DFT results

Within DFT (LDA), SrCa5O6 (C2/m, monoclinic) is found to have a rigidity modulus of 81 GPa and a Young's modulus E of 199 GPa.
WPt8 (I4/mmm, tetragonal) was studied in EAM (force field), where its frequency of the lowest Γ-point optical mode (negative values denote imaginary frequencies) equals 77.28 cm-1.
Within r²SCAN+rVV10, BaLa4Se5 (C2/m) is found to have an elastic modulus c44 of 29.4 GPa, an elastic modulus c55 of 43.8 GPa, an elastic modulus c66 of 64.7 GPa, an elastic modulus c15 of -10.5 GPa, an elastic modulus c25 of -21.4 GPa and an elastic modulus c35 of 29.5 GPa.
Within r²SCAN shifted to the HSE06 gap, Fr2AsOF5 (I4mm, tetragonal) is found to have a lowest photon energy with direct absorption coefficient α_dir ≥ 1 μm⁻¹ of 5.32 eV, a calculated absorption threshold measured from the band-gap energy of 0.18 eV, a lowest photon energy with direct absorption coefficient α_dir ≥ 10 μm⁻¹ of 8.00 eV, an α_direct at λ = 589 nm of 0.00 per μm and an ideal solar cell efficiency η (thickness L = 0.5 μm, direct absorption) of 0.0 %.
Ba2SiSe5 (Cm, monoclinic) was studied in r²SCAN+rVV10 and r²SCAN, where its centre wavenumber of the strongest Raman band equals 266 cm-1, its percentage share of the strongest Raman line in the spectrum's area equals 27, its Raman scattering efficiency S of the strongest mode equals 2000 ×10⁻⁹ per cm per sr, its total Raman scattering efficiency equals 7500 ×10⁻⁹ per cm per sr and its mean optical dielectric constant equals 5.62.
Cmcm Hf3AlN(001) on Pmc21 ScAlN2(100) [wurtzite (11-20)] was studied in r²SCAN+rVV10, where its minimum distance across the interface d_min equals 2.04 Å and its potential step due to the interface dipole equals -0.356 eV.
Within PET-OMat-S (machine-learned potential), Zr2NiGa3 (R-3m) is found to have a V/N of 16.4 Å3/atom.
Within CAM-B3LYP+SOC, ordered Ba0.25Ca0.75Te (P4/mmm, tetragonal) is found to have a calculated direct gap Eg,dir of 4.578 eV, an isotropic shear modulus μ (Hill approximation) of 22.91 GPa, a Hill-averaged Young's modulus of 56.63 GPa, an elastic tensor component C11 of 63.99 GPa, an elastic tensor component C12 of 28.04 GPa and an elastic tensor component C13 of 14.50 GPa.